Calculations on Cr2FeAl (Pmmm, #47) with PET-OMat-S (machine-learned potential) yield a unit-cell volume (Z = 1) of 48.25 Å³. Calculations on CsMgTlF4 (I4mm, #107) with r²SCAN yield a unit-cell volume (Z = 2) of 246.5 Å³. With PBEsol, we obtain for Rb2Cu2STe (Amm2, #38) a unit-cell volume of 401.1 Å³ and a number of formula units Z of 2. Calculations on CdHg3I8 (P-42m) with PBE+D3(BJ) yield a unit-cell volume of 482.7 Å³ and a number of formula units Z of 1.